Calculated properties

crystal  symmetry  functional  calculated energy gap of the non-polar reference [eV]
Ba₂TeO₅  C2, No. 5  DFT-r2SCAN  2.75